{"compound": "BiAsTeSe2", "space_group": "R3m", "method": "r2SCAN+rVV10", "compression modulus [GPa]": 35}
{"compound": "ZrHfN2", "space_group": "Pmmn", "method": "PET-MAD-S 1.6 (machine-learned potential)", "compression modulus [GPa]": 215}
{"compound": "Co3CuGa4", "space_group": "P4/mmm", "method": "DFT (r2SCAN)", "compression modulus [GPa]": 165}
{"compound": "Mn3Pd4Sn", "space_group": "I4/mmm", "method": "DFT (r2SCAN)", "compression modulus [GPa]": 138}
{"compound": "Ti5Ru4Au", "space_group": "P4/mmm", "method": "DFT (r2SCAN)", "compression modulus [GPa]": 207}
{"compound": "I8BrCl3", "space_group": "P1", "method": "rVV10", "compression modulus [GPa]": 12}
{"compound": "Y2Co2In", "space_group": "P4/mbm", "method": "PET-OMat-S (machine-learned potential)", "compression modulus [GPa]": 77}
{"compound": "Sc2SeS2", "space_group": "C2/m", "method": "r2SCAN+rVV10", "compression modulus [GPa]": 62}
{"compound": "Cs4AuHCl2", "space_group": "P2/m", "method": "PET-MAD-S 1.6 (machine-learned potential)", "compression modulus [GPa]": 12}
{"compound": "C6H6N2S", "space_group": "P21/c", "method": "r2SCAN+rVV10", "compression modulus [GPa]": 13}
{"compound": "CaLaFeWO6", "space_group": "P1", "method": "r2SCAN+U", "compression modulus [GPa]": 152}
{"compound": "La3Rh2In3", "space_group": "P-62m", "method": "DFT (r2SCAN)", "compression modulus [GPa]": 71}